r2SCAN meta-GGA predicts that Sn3Ir4MgCa2 (P-4m2) has a zz component of the Ca electric-field-gradient tensor in its principal axis system of 1.03 ×10²¹ V/m², an EFG asymmetry parameter η at the Ca site of 0.18, an absolute value of eQV_zz/h at the calcium nucleus of 1.02 MHz, a highest pure quadrupole resonance frequency of calcium of 0.217 MHz, a zz component of the Mg electric-field-gradient tensor in its principal axis system of 0.20 ×10²¹ V/m² and an EFG asymmetry parameter η at the Mg site of 0.00.

rev-vdW-DF2 gives Mo3WS2Te6 (Imm2) (+1% (010) biaxial strain) a mh* (harmonic average over directions) of 1.383 m_e, a strain energy of 2.365 meV per atom and a ⟨σ∥⟩ (tension positive) of 1.657 GPa.

r2SCAN+rVV10 gives CuY4At5 (C2/m) a zz component of the Cu electric-field-gradient tensor in its principal axis system of -4.43 ×10²¹ V/m², an EFG asymmetry parameter η at the Cu site of 0.03, an absolute value of eQV_zz/h at the copper nucleus of 23.6 MHz and a highest pure quadrupole resonance frequency of copper of 11.8 MHz.

SevenNet-0 (machine-learned potential) predicts that WYN3 (R3c) has an enthalpy of formation of -1.0 eV atom⁻¹.

r2SCAN meta-GGA predicts that Ni2WTa3 (Fmm2) has a compression modulus of 250 GPa.

r2SCAN meta-GGA predicts that In4P3Bi (I-42m) has a ρ_calc of 5.557 g cm⁻³, a mean nearest-neighbor separation of 2.605 angstrom, a lattice constant a of 6.112 angstrom, a length of lattice vector c of 12.18 angstrom and an average distance from the In site to its 4 nearest neighbors of 2.648 angstrom.

r2SCAN meta-GGA predicts that Ag4LaCa2Sr (R-3m) has a reflectance at a wavelength of 450 nm of 50 %, a reflectance at a wavelength of 550 nm of 45 %, a reflectance at a wavelength of 633 nm of 41 % and a reflectance at a wavelength of 650 nm of 38 %.

r2SCAN + SOC gives La3SbN2 (Pmmn) (remark: The undoped crystal's own electrons and holes change the coefficient by 10 μV/K or more up to 10¹⁸ per cm³ at 300 K, up to 10¹⁹ at 600 K and up to 10²⁰ at 900 K, and the second set's often at heavier doping and lower temperature too. Those values hang on the gap, and on giving electrons and holes the same relaxation time. r2SCAN usually makes a gap too narrow. HSE06 gives these bands a gap of 0.25 eV) a Seebeck tensor component Scc at room temperature without doping of -94 μV/K, a Seebeck tensor component Scc at 600 K without doping of -59 μV/K and a Seebeck tensor component Scc at 900 K without doping of -58 μV/K.